## orthorhombic In<sub>3</sub>Cu<sub>3</sub>Sr (Pmmn, no. 59)
DFT (r2SCAN) results
energy above hull: 71 meV/atom
cohesive energy: 3.18 eV/atom
states at Fermi level: 0.31 per eV per atom
unenhanced Sommerfeld coefficient: 5.11 mJ/(mol K²)
density: 7.26 g/cm³

## orthorhombic In<sub>2</sub>Pd<sub>8</sub>Ge (Immm, no. 71)
DFT (r2SCAN) results
energy above hull: 58 meV/atom
cohesive energy: 4.23 eV/atom
states at Fermi level: 0.35 per eV per atom
unenhanced Sommerfeld coefficient: 8.9 mJ/(mol K²)
density: 10.76 g/cm³

## cubic AlAuCuTi (F-43m, no. 216)
DFT (r2SCAN) results
energy above hull: 46 meV/atom
cohesive energy: 4.28 eV/atom
states at Fermi level: 0.46 per eV per atom
unenhanced Sommerfeld coefficient: 4.32 mJ/(mol K²)
density: 9.26 g/cm³
formation energy with spin-orbit coupling: -0.409 eV/atom

## monoclinic Zn<sub>3</sub>RhHf (P2<sub>1</sub>/m, no. 11)
DFT (r2SCAN) results
energy above hull: 70 meV/atom
cohesive energy: 3.66 eV/atom
states at Fermi level: 0.24 per eV per atom
unenhanced Sommerfeld coefficient: 2.80 mJ/(mol K²)
density: 10.31 g/cm³
formation energy with spin-orbit coupling: -0.414 eV/atom

## hexagonal GaMoTaC (P-6m2, no. 187)
DFT (r2SCAN) results
energy above hull: 89 meV/atom
cohesive energy: 6.36 eV/atom
states at Fermi level: 0.38 per eV per atom
unenhanced Sommerfeld coefficient: 3.56 mJ/(mol K²)
density: 10.81 g/cm³
formation energy with spin-orbit coupling: -0.347 eV/atom

## hexagonal Ti<sub>3</sub>Zr<sub>3</sub>GeSi<sub>2</sub> (P-62m, no. 189)
DFT (r2SCAN) results
energy above hull: 26 meV/atom
cohesive energy: 5.75 eV/atom
states at Fermi level: 0.57 per eV per atom
unenhanced Sommerfeld coefficient: 12.15 mJ/(mol K²)
density: 5.67 g/cm³

## rhombohedral ZnAu<sub>2</sub>Ba (R-3m, no. 166)
DFT (r2SCAN) results
energy above hull: 46 meV/atom
cohesive energy: 3.20 eV/atom
states at Fermi level: 0.43 per eV per atom
unenhanced Sommerfeld coefficient: 4.04 mJ/(mol K²)
density: 9.75 g/cm³
formation energy with spin-orbit coupling: -0.611 eV/atom

## tetragonal Al<sub>5</sub>CuLa (P4/mmm, no. 123)
DFT (r2SCAN) results
energy above hull: 159 meV/atom
cohesive energy: 3.90 eV/atom
states at Fermi level: 0.32 per eV per atom
unenhanced Sommerfeld coefficient: 5.32 mJ/(mol K²)
density: 4.18 g/cm³